Simulation summary

AgPd₈Y₃ in R3m, rhombohedral
functional: r2SCAN
silver electric field gradient (Vzz): -1.17 ×10²¹ V/m²
Ag quadrupolar asymmetry parameter ηQ: 0.00

Pd6CuTe in C2/m
functional: r2SCAN
copper electric field gradient (Vzz): 0.91 ×10²¹ V/m²
Cu quadrupolar asymmetry parameter ηQ: 0.29
unsigned quadrupole coupling constant (QCC) of Cu: 4.83 MHz
highest Cu NQR frequency: 2.45 MHz
tellurium electric field gradient (Vzz): -6.33 ×10²¹ V/m²
Te quadrupolar asymmetry parameter ηQ: 0.02

SrAl3Ge in I4mm
functional: r2SCAN
strontium electric field gradient (Vzz): 0.21 ×10²¹ V/m²
Sr quadrupolar asymmetry parameter ηQ: 0.00
unsigned quadrupole coupling constant (QCC) of Sr: 1.53 MHz
highest Sr NQR frequency: 0.255 MHz
germanium electric field gradient (Vzz): 1.60 ×10²¹ V/m²
Ge quadrupolar asymmetry parameter ηQ: 0.00

Cl₆RbSbSr in P312, trigonal
functional: r2SCAN+rVV10
rubidium electric field gradient (Vzz): 0.37 ×10²¹ V/m²
Rb quadrupolar asymmetry parameter ηQ: 0.00
unsigned quadrupole coupling constant (QCC) of Rb: 1.19 MHz
highest Rb NQR frequency: 0.597 MHz
strontium electric field gradient (Vzz): 2.44 ×10²¹ V/m²
Sr quadrupolar asymmetry parameter ηQ: 0.00

CaFe2Si2B in P4/mmm
functional: r2SCAN
silicon electric field gradient (Vzz): 1.84 ×10²¹ V/m²
Si quadrupolar asymmetry parameter ηQ: 0.00
boron electric field gradient (Vzz): 1.69 ×10²¹ V/m²
B quadrupolar asymmetry parameter ηQ: 0.00
unsigned quadrupole coupling constant (QCC) of B: 1.66 MHz
highest B NQR frequency: 0.828 MHz

BiBr₆Fr₂Na in Fm3̄m, cubic
functional: r2SCAN+rVV10
francium electric field gradient (Vzz): 0.00 ×10²¹ V/m²
sodium electric field gradient (Vzz): 0.00 ×10²¹ V/m²
bismuth electric field gradient (Vzz): 0.00 ×10²¹ V/m²
bromine electric field gradient (Vzz): 21.2 ×10²¹ V/m²
Br quadrupolar asymmetry parameter ηQ: 0.00
unsigned quadrupole coupling constant (QCC) of Br: 158 MHz

BaCoO₅Sm₂ in Immm, orthorhombic
functional: r2SCAN+U
barium electric field gradient (Vzz): -8.81 ×10²¹ V/m²
Ba quadrupolar asymmetry parameter ηQ: 0.68
unsigned quadrupole coupling constant (QCC) of Ba: 50.3 MHz
highest Ba NQR frequency: 27.0 MHz
cobalt electric field gradient (Vzz): 12.3 ×10²¹ V/m²
Co quadrupolar asymmetry parameter ηQ: 0.28

Cs2CeY2S6 in C2/m
functional: r2SCAN+rVV10
yttrium electric field gradient (Vzz): 2.64 ×10²¹ V/m²
Y quadrupolar asymmetry parameter ηQ: 0.09